First-principles data

Cu_i at the SiO₂/Si(110) interface (graded interface model), 1.59·10¹⁴ at./cm² by DFT-HSE06 (remark: another sort of site lies lower; a nearly equal site gives another shift; energies inside the oxide are probably several eV too high; an idealized interface; this method failed its lab check) → energy of an interstitial in bulk Si relative to the main interface site 0.02 eV, energy of an interstitial at the interface relative to the main interface site 0.00 eV, E(X_O, interface) − E(X, main interface site) -0.31 eV
Al in place of Si at the interface of TiSi(111) on Si(001), 1.12×10¹⁴ per cm² by DFT-r2SCAN (remark: an idealized interface; this method failed its lab check) → total energy with the impurity replacing Si in the interior of Si minus that with it at the main interface site 1.20 eV, substitutional impurity energy in the seventh atomic plane of silicon, referenced to the principal interface site 1.06 eV, dopant energy on the Si lattice site in the third Si atomic layer from the interface, relative to the primary interface site 0.62 eV, energy at the substitutional site in the second Si atomic layer relative to the main interface site 0.13 eV, energy difference ΔE for Si-site substitution in the first Si atomic layer, measured from the main interface site 0.00 eV, energy for Si-site substitution in the TiSi interior with respect to the main interfacial site 1.06 eV
In substituting for Si at the Si(001)/SiO₂ interface (rough model), 1.69·10¹⁴ at./cm² by DFT-HSE06 (remark: energies inside the insulator are largely the cost of charging the slab; an idealized interface; this method failed its lab check) → total energy with the impurity replacing Si in the interior of Si minus that with it at the main interface site 0.48 eV, dopant energy on the Si lattice site in the third Si atomic layer from the interface, relative to the primary interface site 0.00 eV
substitutional Ga impurity (Ge or Si site) at the Ge-on-Si(111) interface, 1.95·10¹⁴ at./cm² by DFT-HSE06 → total energy with the impurity replacing Si in the interior of Si minus that with it at the main interface site 0.53 eV, energy difference ΔE for Ge-site substitution in the first Ge atomic layer, measured from the main interface site 0.06 eV, energy at the substitutional site in the second Ge atomic layer relative to the main interface site 0.00 eV, total energy with the impurity replacing Ge in the interior of Ge minus that with it at the main interface site -0.08 eV
N in place of Ge or Si at the interface of SiO2 on Si0.5Ge0.5(001), 1.62×10¹⁴ per cm² by DFT-r2SCAN (remark: another sort of site lies lower; energies inside the oxide are probably several eV too high; a lone dopant may differ; an idealized interface; this method failed its lab check) → E(X_Si, interface) − E(X, main interface site) 4.79 eV, E(X_O, interface) − E(X, main interface site) -1.01 eV, energy for Si-site substitution in the SiO₂ interior with respect to the main interfacial site 12.50 eV, energy for O-site substitution in the SiO₂ interior with respect to the main interfacial site 0.30 eV